| compound | symmetry | case | method | result |
|---|---|---|---|---|
| α-Cr₂O₃ | - | O 1s level | HSE06 | binding energy relative to the valence band maximum 527.34 eV |
| α-AlCaF₅ | - | F 1s level | HSE06 | binding energy relative to the valence band maximum 680.05 eV |
| NbYBa₂O₆ | Fm-3m | Ba 3d5/2 level | HSE06 | binding energy relative to the valence band maximum 773.57 eV |
| Ti₃Sr₂O₈ | C2/m | Sr 3d level, reference: strontium, in space group 225 | r2SCAN | binding energy relative to the valence band maximum 130.59 eV; core-level shift (CLS) -3.61 eV; initial-state shift -5.30 eV; final-state contribution to the CLS 1.69 eV |
| VO2 | Pmma | O 1s core level | HSE06 | binding energy relative to the valence band maximum 527.17 eV |
| CaWO4 | I41/a | O 1s core level | HSE06 | binding energy relative to the valence band maximum 526.68 eV |
| Bi₄As₂Se₃ | P-3m1 | As 3d5/2 level | HSE06 | binding energy relative to the valence band maximum 39.61 eV |
| ordered In₀.₂₅Ga₁.₇₅O₃ | P-1 | O 1s level | HSE06 | binding energy relative to the valence band maximum 526.98 eV |
| tetradymite-type Bi₂Te₂Se | R-3m | Bi 4f level, reference: bismuth, in space group 166 | r2SCAN | binding energy relative to the valence band maximum 157.53 eV; core-level shift (CLS) 0.53 eV; initial-state shift 0.35 eV; final-state contribution to the CLS 0.18 eV |
| rock-salt CrN | Fm-3m | Cr 2p3/2 core level | HSE06 | binding energy relative to the valence band maximum 573.48 eV |
| AgBaAs | P6₃/mmc | Ag 3d level, reference: silver, in space group 225 | r2SCAN | binding energy relative to the valence band maximum 369.08 eV; core-level shift (CLS) 0.78 eV; initial-state shift 0.34 eV; final-state contribution to the CLS 0.44 eV |
| MnPS₃ | C2/m | P 2p level, reference: CoP, in space group 62 | r2SCAN | binding energy relative to the valence band maximum 130.92 eV; core-level shift (CLS) 1.42 eV; initial-state shift 0.46 eV; final-state contribution to the CLS 0.96 eV |
| Y2(CN2)3 | C2/m | C 1s core level | HSE06 | binding energy relative to the valence band maximum 284.86 eV |
| Ag₂SrP₄O₁₂ | P4/nbm | Sr 3d level, reference: strontium, in space group 225 | r2SCAN | binding energy relative to the valence band maximum 132.48 eV; core-level shift (CLS) -1.72 eV; initial-state shift -4.06 eV; final-state contribution to the CLS 2.33 eV |